Calculated properties

paraelectric hexagonal YGaO3, positive charge carriers (holes) | HSE06 + SOC | Seebeck coefficient S at T = 300 K and doping concentration 1e+18 cm⁻³: 584 μV K⁻¹ | Seebeck coefficient S at T = 300 K and doping concentration 1e+19 cm⁻³: 387 μV K⁻¹ | Seebeck coefficient S at T = 300 K and doping concentration 1e+20 cm⁻³: 202 μV K⁻¹ | Seebeck coefficient S at T = 300 K and doping concentration 1e+21 cm⁻³: 82 μV K⁻¹
BiTeSe (space group C2/m), positive charge carriers (holes) | r²SCAN + SOC (remark: The undoped crystal's own electrons and holes change the coefficient by 10 μV/K or more up to 10¹⁹ per cm³ at 600 K and up to 10²⁰ at 900 K, and the second set's often at heavier doping and lower temperature too. Those values hang on the gap, and on giving electrons and holes the same relaxation time. r2SCAN usually makes a gap too narrow. HSE06 gives these bands a gap of 0.33 eV) | Seebeck coefficient S at T = 300 K and doping concentration 1e+18 cm⁻³: 440 μV K⁻¹ | Seebeck coefficient S at T = 300 K and doping concentration 1e+19 cm⁻³: 267 μV K⁻¹ | Seebeck coefficient S at T = 300 K and doping concentration 1e+20 cm⁻³: 125 μV K⁻¹ | Seebeck coefficient S at T = 300 K and doping concentration 1e+21 cm⁻³: 48 μV K⁻¹
Ag2HgGeSe2S2 (space group Fmm2), electron transport | HSE06 + SOC | Seebeck coefficient S at T = 300 K and doping concentration 1e+18 cm⁻³: -222 μV K⁻¹ | Seebeck coefficient S at T = 300 K and doping concentration 1e+19 cm⁻³: -77 μV K⁻¹ | Seebeck coefficient S at T = 300 K and doping concentration 1e+20 cm⁻³: -23 μV K⁻¹
alpha-PbO2-type germania (space group Pbcn), positive charge carriers (holes) | HSE06 + SOC | Seebeck coefficient S at T = 300 K and doping concentration 1e+18 cm⁻³: 647 μV K⁻¹ | Seebeck coefficient S at T = 300 K and doping concentration 1e+19 cm⁻³: 449 μV K⁻¹ | Seebeck coefficient S at T = 300 K and doping concentration 1e+20 cm⁻³: 256 μV K⁻¹ | Seebeck coefficient S at T = 300 K and doping concentration 1e+21 cm⁻³: 102 μV K⁻¹
Ag2HgSnTe3S (space group Cm), electron transport | r²SCAN + SOC (remark: The undoped crystal's own electrons and holes change the coefficient by 10 μV/K or more up to 10¹⁸ per cm³ at 300 K, up to 10¹⁹ at 600 K and up to 10¹⁹ at 900 K, and the second set's often at heavier doping and lower temperature too. Those values hang on the gap, and on giving electrons and holes the same relaxation time. r2SCAN usually makes a gap too narrow. HSE06 gives these bands a gap of 0.43 eV) | Seebeck coefficient S at T = 300 K and doping concentration 1e+18 cm⁻³: -246 μV K⁻¹ | Seebeck coefficient S at T = 300 K and doping concentration 1e+19 cm⁻³: -126 μV K⁻¹ | Seebeck coefficient S at T = 300 K and doping concentration 1e+20 cm⁻³: -56 μV K⁻¹
Ba3V2S8 (space group R-3m), electron transport | r²SCAN + SOC (remark: The undoped crystal's own electrons and holes change the coefficient by 10 μV/K or more up to 10¹⁸ per cm³ at 900 K, and the second set's often at heavier doping and lower temperature too. Those values hang on the gap, and on giving electrons and holes the same relaxation time. r2SCAN usually makes a gap too narrow. HSE06 gives these bands a gap of 2.12 eV) | Seebeck coefficient S at T = 300 K and doping concentration 1e+18 cm⁻³: -691 μV K⁻¹ | Seebeck coefficient S at T = 300 K and doping concentration 1e+19 cm⁻³: -493 μV K⁻¹ | Seebeck coefficient S at T = 300 K and doping concentration 1e+20 cm⁻³: -295 μV K⁻¹ | Seebeck coefficient S at T = 300 K and doping concentration 1e+21 cm⁻³: -105 μV K⁻¹
Au3SbS3 (space group R3c), positive charge carriers (holes) | HSE06 + SOC | Seebeck coefficient S at T = 300 K and doping concentration 1e+18 cm⁻³: 450 μV K⁻¹ | Seebeck coefficient S at T = 300 K and doping concentration 1e+19 cm⁻³: 257 μV K⁻¹ | Seebeck coefficient S at T = 300 K and doping concentration 1e+20 cm⁻³: 104 μV K⁻¹ | Seebeck coefficient S at T = 300 K and doping concentration 1e+21 cm⁻³: 56 μV K⁻¹
fluorapatite (calcium fluoride phosphate), positive charge carriers (holes) | r²SCAN + SOC (remark: The holes are so heavy that they may hop rather than move in bands, which the calculation assumes) | Seebeck coefficient S at T = 300 K and doping concentration 1e+18 cm⁻³: 736 μV K⁻¹ | Seebeck coefficient S at T = 300 K and doping concentration 1e+19 cm⁻³: 538 μV K⁻¹ | Seebeck coefficient S at T = 300 K and doping concentration 1e+20 cm⁻³: 340 μV K⁻¹ | Seebeck coefficient S at T = 300 K and doping concentration 1e+21 cm⁻³: 150 μV K⁻¹
BaAu2O4 (space group I41/a), electron transport | HSE06 + SOC (remark: The electrons are so heavy that they may hop rather than move in bands, which the calculation assumes) | Seebeck coefficient S at T = 300 K and doping concentration 1e+18 cm⁻³: -722 μV K⁻¹ | Seebeck coefficient S at T = 300 K and doping concentration 1e+19 cm⁻³: -524 μV K⁻¹ | Seebeck coefficient S at T = 300 K and doping concentration 1e+20 cm⁻³: -326 μV K⁻¹ | Seebeck coefficient S at T = 300 K and doping concentration 1e+21 cm⁻³: -132 μV K⁻¹
Ba2MgAsP (space group Cmc21), electron transport | r²SCAN + SOC | Seebeck coefficient S at T = 300 K and doping concentration 1e+18 cm⁻³: -414 μV K⁻¹ | Seebeck coefficient S at T = 300 K and doping concentration 1e+19 cm⁻³: -223 μV K⁻¹ | Seebeck coefficient S at T = 300 K and doping concentration 1e+20 cm⁻³: -75 μV K⁻¹ | Seebeck coefficient S at T = 300 K and doping concentration 1e+21 cm⁻³: -35 μV K⁻¹
Ag2HgSiTe3Se (space group Cm), electron transport | r²SCAN + SOC (remark: The undoped crystal's own electrons and holes change the coefficient by 10 μV/K or more up to 10¹⁸ per cm³ at 600 K and up to 10¹⁹ at 900 K, and the second set's often at heavier doping and lower temperature too. Those values hang on the gap, and on giving electrons and holes the same relaxation time. r2SCAN usually makes a gap too narrow. HSE06 gives these bands a gap of 0.83 eV) | Seebeck coefficient S at T = 300 K and doping concentration 1e+18 cm⁻³: -336 μV K⁻¹ | Seebeck coefficient S at T = 300 K and doping concentration 1e+19 cm⁻³: -170 μV K⁻¹ | Seebeck coefficient S at T = 300 K and doping concentration 1e+20 cm⁻³: -78 μV K⁻¹ | Seebeck coefficient S at T = 300 K and doping concentration 1e+21 cm⁻³: -20 μV K⁻¹
LiBa4CuO4(CO3)2 (space group I-42m), electron transport | HSE06 + SOC | Seebeck coefficient S at T = 300 K and doping concentration 1e+18 cm⁻³: -622 μV K⁻¹ | Seebeck coefficient S at T = 300 K and doping concentration 1e+19 cm⁻³: -424 μV K⁻¹ | Seebeck coefficient S at T = 300 K and doping concentration 1e+20 cm⁻³: -226 μV K⁻¹ | Seebeck coefficient S at T = 300 K and doping concentration 1e+21 cm⁻³: -51 μV K⁻¹
Ti2SnO6 (space group P-31m), positive charge carriers (holes) | HSE06 + SOC | Seebeck coefficient S at T = 300 K and doping concentration 1e+18 cm⁻³: 646 μV K⁻¹ | Seebeck coefficient S at T = 300 K and doping concentration 1e+19 cm⁻³: 448 μV K⁻¹ | Seebeck coefficient S at T = 300 K and doping concentration 1e+20 cm⁻³: 250 μV K⁻¹ | Seebeck coefficient S at T = 300 K and doping concentration 1e+21 cm⁻³: 80 μV K⁻¹
TiRuIrIn (space group F-43m), positive charge carriers (holes) | r²SCAN + SOC (remark: The undoped crystal's own electrons and holes change the coefficient by 10 μV/K or more up to 10²⁰ per cm³ at 300 K, up to 10²⁰ at 600 K and up to 10²⁰ at 900 K, and the second set's often at heavier doping and lower temperature too. Those values, of which some even have their sign reversed, hang on the overlap, and on giving electrons and holes the same relaxation time. HSE06 gives these bands a gap of 0.26 eV) | Seebeck coefficient S at T = 300 K and doping concentration 1e+18 cm⁻³: -28 μV K⁻¹ | Seebeck coefficient S at T = 300 K and doping concentration 1e+19 cm⁻³: -24 μV K⁻¹ | Seebeck coefficient S at T = 300 K and doping concentration 1e+20 cm⁻³: 15 μV K⁻¹ | Seebeck coefficient S at T = 300 K and doping concentration 1e+21 cm⁻³: 19 μV K⁻¹
Nb2O5 (space group P21/m), electrons | HSE06 + SOC | Seebeck coefficient S at T = 300 K and doping concentration 1e+18 cm⁻³: -605 μV K⁻¹ | Seebeck coefficient S at T = 300 K and doping concentration 1e+19 cm⁻³: -407 μV K⁻¹ | Seebeck coefficient S at T = 300 K and doping concentration 1e+20 cm⁻³: -214 μV K⁻¹ | Seebeck coefficient S at T = 300 K and doping concentration 1e+21 cm⁻³: -61 μV K⁻¹
ordered Ga0.75Al0.25N (space group Cm), positive charge carriers (holes) | r²SCAN + SOC | Seebeck coefficient S at T = 300 K and doping concentration 1e+18 cm⁻³: 632 μV K⁻¹ | Seebeck coefficient S at T = 300 K and doping concentration 1e+19 cm⁻³: 435 μV K⁻¹ | Seebeck coefficient S at T = 300 K and doping concentration 1e+20 cm⁻³: 248 μV K⁻¹ | Seebeck coefficient S at T = 300 K and doping concentration 1e+21 cm⁻³: 93 μV K⁻¹
Sr3TiO5 (space group I4/mcm), positive charge carriers (holes) | HSE06 + SOC | Seebeck coefficient S at T = 300 K and doping concentration 1e+18 cm⁻³: 763 μV K⁻¹ | Seebeck coefficient S at T = 300 K and doping concentration 1e+19 cm⁻³: 565 μV K⁻¹ | Seebeck coefficient S at T = 300 K and doping concentration 1e+20 cm⁻³: 366 μV K⁻¹ | Seebeck coefficient S at T = 300 K and doping concentration 1e+21 cm⁻³: 171 μV K⁻¹
ordered Mg0.75Cd0.25S (space group P-43m), electron transport | r²SCAN + SOC | Seebeck coefficient S at T = 300 K and doping concentration 1e+18 cm⁻³: -321 μV K⁻¹ | Seebeck coefficient S at T = 300 K and doping concentration 1e+19 cm⁻³: -142 μV K⁻¹ | Seebeck coefficient S at T = 300 K and doping concentration 1e+20 cm⁻³: -38 μV K⁻¹
ZnSnSbAs (space group R3m), electrons | r²SCAN + SOC (remark: The undoped crystal's own electrons and holes change the coefficient by 10 μV/K or more up to 10¹⁹ per cm³ at 300 K, up to 10¹⁹ at 600 K and up to 10²⁰ at 900 K, and the second set's often at heavier doping and lower temperature too. Those values hang on the overlap, and on giving electrons and holes the same relaxation time. r2SCAN can close a real gap. HSE06 gives these bands a gap of 0.24 eV) | Seebeck coefficient S at T = 300 K and doping concentration 1e+18 cm⁻³: -63 μV K⁻¹ | Seebeck coefficient S at T = 300 K and doping concentration 1e+19 cm⁻³: -137 μV K⁻¹ | Seebeck coefficient S at T = 300 K and doping concentration 1e+20 cm⁻³: -66 μV K⁻¹
C8HCsN4O2 (space group P-1), electron transport | r²SCAN + SOC (remark: The electrons are so heavy that they may hop rather than move in bands, which the calculation assumes) | Seebeck coefficient S at T = 300 K and doping concentration 1e+18 cm⁻³: -719 μV K⁻¹ | Seebeck coefficient S at T = 300 K and doping concentration 1e+19 cm⁻³: -521 μV K⁻¹ | Seebeck coefficient S at T = 300 K and doping concentration 1e+20 cm⁻³: -323 μV K⁻¹ | Seebeck coefficient S at T = 300 K and doping concentration 1e+21 cm⁻³: -127 μV K⁻¹
α-germanium monotelluride (space group R3m), positive charge carriers (holes) | r²SCAN + SOC (remark: The undoped crystal's own electrons and holes change the coefficient by 10 μV/K or more up to 10¹⁸ per cm³ at 600 K and up to 10¹⁹ at 900 K, and the second set's often at heavier doping and lower temperature too. Those values hang on the gap, and on giving electrons and holes the same relaxation time. r2SCAN usually makes a gap too narrow. HSE06 gives these bands a gap of 0.61 eV) | Seebeck coefficient S at T = 300 K and doping concentration 1e+18 cm⁻³: 469 μV K⁻¹ | Seebeck coefficient S at T = 300 K and doping concentration 1e+19 cm⁻³: 274 μV K⁻¹ | Seebeck coefficient S at T = 300 K and doping concentration 1e+20 cm⁻³: 115 μV K⁻¹ | Seebeck coefficient S at T = 300 K and doping concentration 1e+21 cm⁻³: 37 μV K⁻¹
Sr4SnS5 (space group I4), electron transport | HSE06 + SOC | Seebeck coefficient S at T = 300 K and doping concentration 1e+18 cm⁻³: -493 μV K⁻¹ | Seebeck coefficient S at T = 300 K and doping concentration 1e+19 cm⁻³: -301 μV K⁻¹ | Seebeck coefficient S at T = 300 K and doping concentration 1e+20 cm⁻³: -139 μV K⁻¹ | Seebeck coefficient S at T = 300 K and doping concentration 1e+21 cm⁻³: -69 μV K⁻¹
BaCaMgAsP (space group Cmc21), electron transport | HSE06 + SOC | Seebeck coefficient S at T = 300 K and doping concentration 1e+18 cm⁻³: -393 μV K⁻¹ | Seebeck coefficient S at T = 300 K and doping concentration 1e+19 cm⁻³: -203 μV K⁻¹ | Seebeck coefficient S at T = 300 K and doping concentration 1e+20 cm⁻³: -65 μV K⁻¹ | Seebeck coefficient S at T = 300 K and doping concentration 1e+21 cm⁻³: -29 μV K⁻¹
Ba3Ti2O7 (space group Fmm2), positive charge carriers (holes) | r²SCAN + SOC (remark: The holes are so heavy that they may hop rather than move in bands, which the calculation assumes) | Seebeck coefficient S at T = 300 K and doping concentration 1e+18 cm⁻³: 787 μV K⁻¹ | Seebeck coefficient S at T = 300 K and doping concentration 1e+19 cm⁻³: 588 μV K⁻¹ | Seebeck coefficient S at T = 300 K and doping concentration 1e+20 cm⁻³: 390 μV K⁻¹ | Seebeck coefficient S at T = 300 K and doping concentration 1e+21 cm⁻³: 193 μV K⁻¹
ordered Cd0.25Zn0.75Se (space group Amm2), electron transport | r²SCAN + SOC | Seebeck coefficient S at T = 300 K and doping concentration 1e+18 cm⁻³: -227 μV K⁻¹ | Seebeck coefficient S at T = 300 K and doping concentration 1e+19 cm⁻³: -79 μV K⁻¹ | Seebeck coefficient S at T = 300 K and doping concentration 1e+20 cm⁻³: -22 μV K⁻¹
K3Na2LiTeO6 (space group Cc), positive charge carriers (holes) | HSE06 + SOC (remark: The holes are so heavy that they may hop rather than move in bands, which the calculation assumes) | Seebeck coefficient S at T = 300 K and doping concentration 1e+18 cm⁻³: 739 μV K⁻¹ | Seebeck coefficient S at T = 300 K and doping concentration 1e+19 cm⁻³: 541 μV K⁻¹ | Seebeck coefficient S at T = 300 K and doping concentration 1e+20 cm⁻³: 343 μV K⁻¹ | Seebeck coefficient S at T = 300 K and doping concentration 1e+21 cm⁻³: 154 μV K⁻¹
ZnInAlSe4 (space group I-4), holes | HSE06 + SOC | Seebeck coefficient S at T = 300 K and doping concentration 1e+18 cm⁻³: 480 μV K⁻¹ | Seebeck coefficient S at T = 300 K and doping concentration 1e+19 cm⁻³: 295 μV K⁻¹ | Seebeck coefficient S at T = 300 K and doping concentration 1e+20 cm⁻³: 155 μV K⁻¹ | Seebeck coefficient S at T = 300 K and doping concentration 1e+21 cm⁻³: 63 μV K⁻¹
glaserite-type K1.5Na0.5CrO4, electron transport | HSE06 + SOC (remark: The electrons are so heavy that they may hop rather than move in bands, which the calculation assumes) | Seebeck coefficient S at T = 300 K and doping concentration 1e+18 cm⁻³: -761 μV K⁻¹ | Seebeck coefficient S at T = 300 K and doping concentration 1e+19 cm⁻³: -562 μV K⁻¹ | Seebeck coefficient S at T = 300 K and doping concentration 1e+20 cm⁻³: -364 μV K⁻¹ | Seebeck coefficient S at T = 300 K and doping concentration 1e+21 cm⁻³: -166 μV K⁻¹
BiSbTe3 (space group P21/m), electron transport | HSE06 + SOC | Seebeck coefficient S at T = 300 K and doping concentration 1e+18 cm⁻³: -476 μV K⁻¹ | Seebeck coefficient S at T = 300 K and doping concentration 1e+19 cm⁻³: -282 μV K⁻¹ | Seebeck coefficient S at T = 300 K and doping concentration 1e+20 cm⁻³: -99 μV K⁻¹ | Seebeck coefficient S at T = 300 K and doping concentration 1e+21 cm⁻³: -18 μV K⁻¹
Ca2ZnN2 (space group I4/mmm), electron transport | r²SCAN + SOC (remark: The undoped crystal's own electrons and holes change the coefficient by 10 μV/K or more up to 10¹⁹ per cm³ at 900 K, and the second set's often at heavier doping and lower temperature too. Those values hang on the gap, and on giving electrons and holes the same relaxation time. r2SCAN usually makes a gap too narrow. HSE06 gives these bands a gap of 1.63 eV) | Seebeck coefficient S at T = 300 K and doping concentration 1e+18 cm⁻³: -664 μV K⁻¹ | Seebeck coefficient S at T = 300 K and doping concentration 1e+19 cm⁻³: -466 μV K⁻¹ | Seebeck coefficient S at T = 300 K and doping concentration 1e+20 cm⁻³: -268 μV K⁻¹ | Seebeck coefficient S at T = 300 K and doping concentration 1e+21 cm⁻³: -81 μV K⁻¹
orthorhombic silicon disulfide, electron transport | HSE06 + SOC | Seebeck coefficient S at T = 300 K and doping concentration 1e+18 cm⁻³: -539 μV K⁻¹ | Seebeck coefficient S at T = 300 K and doping concentration 1e+19 cm⁻³: -342 μV K⁻¹ | Seebeck coefficient S at T = 300 K and doping concentration 1e+20 cm⁻³: -158 μV K⁻¹ | Seebeck coefficient S at T = 300 K and doping concentration 1e+21 cm⁻³: -39 μV K⁻¹
Sc4In2O9 (space group P-3c1), positive charge carriers (holes) | r²SCAN + SOC | Seebeck coefficient S at T = 300 K and doping concentration 1e+18 cm⁻³: 741 μV K⁻¹ | Seebeck coefficient S at T = 300 K and doping concentration 1e+19 cm⁻³: 543 μV K⁻¹ | Seebeck coefficient S at T = 300 K and doping concentration 1e+20 cm⁻³: 347 μV K⁻¹ | Seebeck coefficient S at T = 300 K and doping concentration 1e+21 cm⁻³: 165 μV K⁻¹